Simulation summary

Q: What does r²SCAN give for MnPd8Sn2 (space group Immm, #71)?
A: The largest spin moment within a sphere is 4.23 μB.